Computed values

When perovskite-type ScRh3B is calculated with GGA-PBE, the unit cell volume is 69.89 Å³ and the number of atoms in the cell is 5.

We ran GGA-PBEsol on rock-salt ZrN in Fm-3m and found that its cell volume is 94.47 Å³ and its number of formula units Z is 4.

When RbLaEuF6 in P-6 is calculated with r²SCAN, the cell volume (Z = 1) is 142.8 Å³.

We ran PET-OMAD-S (machine-learned potential) on InAl3P2Sb2 in Cmm2, no. 35 and found that its conventional cell volume is 410.0 Å³ and its number of formula units Z is 2.

When ZnMn3Te4 in R3m, no. 160 is calculated with optPBE-vdW (remark: not the ground state), the volume of the conventional unit cell (hexagonal axes, 24 atoms) is 764.2 Å³.

When CSiO4 in P2_1, no. 4 is calculated with MACE-MPA-0 (machine-learned potential), the unit-cell volume (12 atoms) is 133.3 Å³ and the volume per atom is 11.10 Å³.

When Sr5PdCd4 in P4/m, no. 83 is calculated with GGA-PBEsol, the unit cell volume (Z = 1) is 298.3 Å³ and the volume per atom is 29.83 Å³.

When Pb2Ta15O32 in R-3 is calculated with GGA-PBEsol, the unit cell volume (hexagonal axes, Z = 3) is 1857 Å³.

We ran HSE on ZrScInAl in I4/mmm, no. 139 and found that its unit cell volume (16 atoms) is 329.5 Å³ and its volume per atom is 20.60 Å³.

We ran HSE on GaWO4F in P4/nmm, no. 129 and found that its conventional cell volume is 186.2 Å³ and its number of formula units Z is 2.

We ran GGA-PBEsol on Ti6CrMn2Ir3 in Cmmm and found that its unit cell volume (24 atoms) is 328.9 Å³.

We ran r²SCAN on PbSn(BO3)2 in R-3, no. 148 and found that its unit cell volume (hexagonal axes, 30 atoms) is 363.6 Å³ and its volume per atom is 12.12 Å³.

When Ta2O5 in C2/c, no. 15 is calculated with r²SCAN, the cell volume (28 atoms) is 386.4 Å³.

We ran r2SCAN+rVV10 on BaFeSi2O6 in I4/mmm, no. 139 and found that its cell volume V is 558.0 Å³ and its number of formula units Z is 4.

When ordered Zr0.25Ti0.75MoGe in Pm, no. 6 is calculated with GGA-PBEsol, the unit cell volume is 190.8 Å³, the number of atoms in the cell is 12 and the volume per atom is 15.90 Å³.

We ran GGA-PBEsol on Ag2AlBTe2Se2 in C2 and found that its conventional cell volume (Z = 2) is 382.0 Å³.